DFT results

[HSE06 + spin-orbit coupling] ordered Mg0.4Cd0.6Te0.2S0.8 (#119): thermopower S (undoped, T = 900 K) = -451 μV K⁻¹